Calculated properties

* K2MnU3O12 (space group R-3m, rhombohedral): r²SCAN+U me* in the ab plane 10 m_0, electron effective mass along the c axis 3.2 m_0
* TiV2TaC4 (space group R3m): DFT (r2SCAN) formation energy -0.73 eV per atom
* BaCu4S3 (space group Cmcm), Ba vacancy: hybrid DFT (HSE06) (remark: The perfect crystal gains by a distortion that a defect or a carrier set off in another calculation, so it is probably unstable at 0 K, and these numbers are for the undistorted form) (-/0) charge transition level above the VBM 0.01 eV, (-/0) charge transition level below the CBM 0.87 eV, (2-/-) charge transition level above the VBM 0.06 eV, (2-/-) charge transition level below the CBM 0.82 eV
* Mn2Fe3Co2Ni3 (space group P4/mmm, tetragonal): PET-OMat-S (machine-learned potential) polycrystalline shear modulus in the Voigt-Reuss-Hill approximation 95.72 GPa, E_Hill 226.9 GPa, C11 284.9 GPa, C12 -21.94 GPa, C13 84.25 GPa, C33 223.4 GPa
* LaCoGa2 (space group Cmmm, orthorhombic): DFT (r2SCAN) density of states at the Fermi energy 0.58 per eV per atom
* Mg2FeIrO6 (space group R3): hybrid DFT (HSE06) maximum magnitude of the atomic-sphere moment μ(Fe) 3.93 Bohr magnetons, maximum magnitude of the atomic-sphere moment μ(Ir) 0.81 Bohr magnetons, maximum magnitude of the atomic-sphere moment μ(O) 0.17 Bohr magnetons
* YAlSe3 (space group Pm, monoclinic): r²SCAN+rVV10 magnetic moment 0.00 μB per atom
* Ti4Nb3Pt2 (space group P-3m1), (0001) surface, 8.4 Å film: r²SCAN+SOC mean density of states in a window of roughly ±0.2 eV centred on EF 1.608 states/eV per atom
* ordered Mg0.5Hg0.5Se (space group P-4m2, tetragonal), +1.2% isotropic strain within the (001) plane: r²SCAN+SOC atomic volume 27.9 Å3/atom
* CuV2O6 (space group P-1, triclinic), -1.6% isotropic strain within the (001) plane: PET-OMat-S (machine-learned potential) energy difference ΔE with respect to the unstrained lattice 2.095 meV/atom, avg. in-plane stress (+ = tension) -1.518 GPa
* NpBr3F (space group Ima2, orthorhombic): r²SCAN+rVV10 shifted to the HSE06 gap computed E_onset − Eg 0.10 eV, photon energy at which the direct absorption coefficient reaches 10 μm⁻¹ 3.26 eV, absorption coefficient at 589 nm from direct transitions 0.00 per μm, limiting efficiency of a 0.5-micrometre-thick solar cell based on the direct absorption spectrum 11.4 %
* Cs4HfTe4 (space group I-42m): hybrid DFT (HSE06) computed Eg 3.10 eV
* Ga3TeSe2 (space group Cm): r²SCAN+D3(BJ) minimum optical phonon frequency ω_min at the Γ point (imaginary modes negative) 50.31 1/cm
* Hf4BiN2 (space group R-3m, rhombohedral): HSE06+D3 formation energy -1.12 eV per atom
* A-type Y2O3 (space group P-3m1): hybrid DFT (HSE06) computed direct gap Eg^dir 6.03 eV [expt.: Y2O3 (Ia-3): band gap = 5.6 eV (approximate)]
* NbPtAu (space group Cmcm, orthorhombic), (010) surface, t_film = 14.9 Å: DFT-PBEsol γ_surf 2.77 J/m2
* K2Te5 (space group C2/m): DFT (r2SCAN) atomic volume 38.0 Å3/atom
* In2AlNAs2 (space group I-4m2, tetragonal), (100) surface, t_film = 4.0 Å: DFT (r2SCAN) E_vac − E_CBM 4.18 eV
* AuCuGa2Te4 (space group I-42m): DFT (r2SCAN) unit-cell parameter a 6.109 angstrom, length of lattice vector c 12.30 angstrom, calculated density 6.585 g/cm3, mean nearest-neighbour (NN) spacing 2.604 angstrom, avg. distance from Te to its 4 NNs 2.653 angstrom
* La4Rh7P6 (space group Im-3m, cubic): DFT (r2SCAN) imaginary part of the interband dielectric function at 3 eV 13, imaginary part of the interband dielectric function at 5 eV 9.6
* Sr5CaO6 (space group C2/m), (010) surface, 5.4 Å film: HSE12 surface ionization energy 3.64 eV
* CrMn2Ni (space group P4/mmm, tetragonal), +1.5% [100] uniaxial strain: MEAM (force field) minimum optical phonon frequency ω_min at the Γ point (imaginary modes negative) 167.0 1/cm
* CdZrAg (space group P63/mmc, hexagonal): DFT-PBEsol minimum optical phonon frequency ω_min at the Γ point (imaginary modes negative) 48.51 1/cm, ρab (phonon-limited, 300 K) 89.11 μΩ-cm, 300 K lattice-scattering resistivity along c 12.64 μΩ-cm, electron-phonon coupling parameter 0.431, average distance an electron travels between collisions at 300 K 5.513 nm
* Ba3Au3In8 (space group C2/m, monoclinic): DFT (r2SCAN) density of states at the Fermi energy 0.47 per eV per atom
* BaTaNO2 (space group P4mm, tetragonal): SevenNet-0+D3(BJ) (machine-learned potential) minimum optical phonon frequency ω_min at the Γ point (imaginary modes negative) 116.3 1/cm
* Co4AmO8 (space group C2/m, monoclinic): r²SCAN+U intraband plasma frequency 0.59 eV, square root of the mean-square Fermi velocity 0.73 ×10⁵ m/s, bulk resistivity × electron mean free path 110 ×10⁻¹⁶ Ω m², minimum plasma frequency 0.51 eV, maximum Drude plasma frequency 0.63 eV, product of resistivity and electron mean free path along the most favourable axis 95.6 ×10⁻¹⁶ Ω m²
* CsAg3Cl4 (space group Cmmm): r²SCAN+rVV10 convex hull distance ΔE_hull 130 meV/atom, cohesion energy 2.91 eV per atom, calculated density 4.40 g/cm3
* La2Ti2O7 (space group P21, monoclinic), titanium self-interstitial (Ti_i): r²SCAN with HSE06 band edges (remark: further charges may be stable) (3+/4+) charge transition level above the VBM 3.59 eV, (3+/4+) charge transition level below the CBM 0.89 eV, (2+/3+) charge transition level above the VBM 3.97 eV
* Ti2ZnN (space group P63/mmc): DFT (r2SCAN) bulk resistivity at room temperature 34.0 μΩ-cm
* PtCu3 (space group Pm-3m, cubic), -1.2% isotropic strain within the (001) plane: hybrid DFT (HSE06) minimum optical phonon frequency ω_min at the Γ point (imaginary modes negative) 136.5 1/cm
* Ca2SnO4 (space group Imma, orthorhombic), vacant tin site (Va_Sn): r²SCAN with HSE06 band edges (remark: further charges may be stable) (2-/-) charge transition level above the VBM 1.77 eV, (2-/-) charge transition level below the CBM 1.96 eV, (3-/2-) charge transition level above the VBM 2.18 eV, (3-/2-) charge transition level below the CBM 1.56 eV, (4-/3-) charge transition level above the VBM 2.67 eV, (4-/3-) charge transition level below the CBM 1.07 eV
* NaTi8O13 (space group R-3, rhombohedral): DFT (r2SCAN) formation energy -3.10 eV per atom